First-principles data

Task: estimate the r²SCAN+U result for Tl2Co(H2P2O7)2·2H2O in No. 2.
Answer: 300 K effective density of valence-band states N_V 8.6e+20 cm⁻³, energy offset ΔE to the next same-spin valence band 0.04 eV and energy spacing ΔE between the α- and β-spin valence-band tops 0.57 eV

Q: What does r²SCAN+U give for Co2Ti3W(PO4)6 in No. 146?
A: The 300 K effective density of valence-band states N_V is 5.7e+20 cm⁻³, the energy offset ΔE to the next same-spin valence band is 0.17 eV and the energy spacing ΔE between the α- and β-spin valence-band tops is 2.47 eV.